Computed values

DFT (r2SCAN) gives the (101) facet of Cs3GaSb2 (Immm) a γ_surf of 0.2 J/m². DFT (r2SCAN) gives Al5Si (P-62m) a mean Al Bader volume of 14.2 Å^3 and a mean Si Bader volume of 22.5 Å^3. hybrid DFT (HSE06) predicts that V3OF7 (C2221) has a calculated minimum vertical gap between the valence and conduction bands of 2.72 eV. DFT (r2SCAN) predicts that CeTa3S6 (R32) (remark: the magnetic order is undecided) has a net magnetic moment μ of 0.1 μB per atom.